DFT results

- TiWB4 (#191): r2SCAN net magnetic moment 0.00 μB/formula unit
- LiNi2Si (#225): r2SCAN net magnetic moment 0.00 μB per formula unit
- Co7PdNi2 (#156): r2SCAN (remark: another spin order may be lower) net moment 14.51 μB per formula unit
- Y2Zr3Si4 (P41212): r²SCAN+rVV10 total magnetic moment 0.00 μB per formula unit
- La4Sn2Sb (#122): r2SCAN net moment 0.71 μB per formula unit
- V3Ni12Al (P4/mmm): r2SCAN net magnetic moment per formula unit 0.00 μB
- Sc2ZrTiIn2 (#164): HSE06 (remark: another spin order may be lower) magnetic moment per formula unit 3.63 μB
- Hf5ZrN6 (P3m1): r2SCAN net magnetic moment 0.00 μB/formula unit
- (NH4)2VF5 (Pnma): r²SCAN+U+rVV10 total magnetic moment 0.00 μB per formula unit
- Sr2CaAlO4F (#69): r2SCAN net moment 0.00 μB/formula unit
- YTi3N5 (#194): r2SCAN total spin moment per formula unit 0.00 μB
- MgGaAl (I41/amd): r2SCAN total spin moment per formula unit 0.00 μB